crystal	symmetry	functional	remark	result
gallium aluminum phosphide Ga2AlP3	Cc, No. 9	PBEsol	-	cell volume (Z = 4) 485.1 Å³
Fe3Ni2	I4/mmm	PET-OMat-S (machine-learned potential)	-	unit cell volume 113.1 Å³; number of formula units Z 2
Sc4TlAl intermetallic	P-6m2, No. 187	PBEsol	-	unit cell volume 129.5 Å³; number of formula units Z 1
gold vanadium chloride AuVCl6	Cmcm, No. 63	r2SCAN+U+rVV10	-	unit cell volume (32 atoms) 803.8 Å³
thorium iron hydride ThFeH6	R-3m, No. 166	r2SCAN	-	unit cell volume (hexagonal axes) 186.0 Å³; number of atoms in the cell 24
SrMg3Cu2	P6/mmm	r2SCAN	-	volume of the unit cell 132.4 Å³; number of atoms in the cell 6
cobalt iron oxide CoFeO4	Cmmm, No. 65	r2SCAN	-	unit-cell volume 104.0 Å³; number of atoms in the cell 12
cadmium beryllium selenide CdBeSe2	Pna2_1, No. 33	r2SCAN+rVV10	-	unit cell volume (16 atoms) 351.2 Å³
Na2S2SbScSe2	P2/m, No. 10	WC	-	conventional cell volume (8 atoms) 180.7 Å³
Lu7CoW8O32	C2	r2SCAN+U	-	unit cell volume (192 atoms) 2262 Å³
TaWMo3 intermetallic	Cm, No. 8	PET-OMat-S (machine-learned potential)	-	volume of the unit cell 162.9 Å³; number of atoms in the cell 10; volume per atom 16.29 Å³
Co2GeNi2Ti	P4mm, No. 99	PBEsol	-	unit cell volume 71.66 Å³; number of atoms in the cell 6
Pb2SSe	R-3m, No. 166	PET-OMAD-S (machine-learned potential)	-	unit-cell volume (hexagonal axes) 324.6 Å³; number of formula units Z 3
rubidium sodium arsenide RbNa5As2	R-3m, No. 166	r2SCAN+rVV10	-	cell volume V (hexagonal axes) 1333 Å³; number of atoms in the cell 48
Cu3Au5In intermetallic	Cm, No. 8	PET-MAD-S 1.6 (machine-learned potential)	-	unit cell volume 289.8 Å³; number of formula units Z 2
TaNbWRu3	Pm	SG4	-	cell volume V (6 atoms) 91.30 Å³
strontium indium sulfide (SrIn2S4)	Cccm, No. 66	PET-OMat-S (machine-learned potential)	-	cell volume V (28 atoms) 752.5 Å³
Mo3W intermetallic	Fm-3m, No. 225	EAM (force field)	-	conventional cell volume 252.1 Å³; number of formula units Z 4
rutile VO2	P42/mnm	SevenNet-l3i5 (machine-learned potential)	doubtful: it relaxed to a cell whose proportions differ from the given one's by over 8%	volume of the conventional unit cell 61.85 Å³; number of formula units Z 2; volume per atom 10.31 Å³
lithium zinc phosphate (LiZnPO4)	I-4, No. 82	PET-OMat-S (machine-learned potential)	-	conventional cell volume 172.2 Å³; number of formula units Z 2
hafnium disulfide (HfS2)	C2/m, No. 12	LDA	-	unit-cell volume 123.1 Å³; number of atoms in the cell 6
Y8InGa3O2	Pm	SevenNet-l3i5 (machine-learned potential)	-	unit-cell volume 358.9 Å³; number of atoms in the cell 14
Co3Ga2Ge	Cmmm	MACE-MPA-0 (machine-learned potential)	-	unit-cell volume 142.8 Å³; number of formula units Z 2; volume per atom 11.90 Å³
Ge2N2O	I4/mmm, No. 139	PBEsol	-	conventional cell volume 132.7 Å³; number of atoms in the cell 10
Ba2Ca2Sb2Se	I4/mmm	r2SCAN	-	unit-cell volume 523.1 Å³; number of atoms in the cell 14
Pb3CdSe4	Amm2	LDA	-	cell volume 409.1 Å³; number of atoms in the cell 16
IrCo3 intermetallic	Pm-3m, No. 221	AM05	doubtful	cell volume (Z = 1) 44.62 Å³
CaAg2La intermetallic	Fm-3m, No. 225	PBEsol	-	unit cell volume (Z = 4) 404.5 Å³; volume per atom 25.28 Å³
Li7Mg5 intermetallic	C2/m, No. 12	r2SCAN+rVV10	-	unit cell volume 490.6 Å³; number of atoms in the cell 24
Cu3Al intermetallic	Pmmm, No. 47	LAK	-	unit cell volume (4 atoms) 50.86 Å³; volume per atom 12.71 Å³
lithium hexafluoroantimonate (LiSbF6)	Fm-3m, No. 225	r2SCAN	-	unit cell volume 475.2 Å³; number of atoms in the cell 32; volume per atom 14.85 Å³
potassium palladium uranium selenide KPdUSe3	Cmcm, No. 63	r2SCAN+rVV10	-	conventional cell volume (24 atoms) 612.7 Å³; volume per atom 25.53 Å³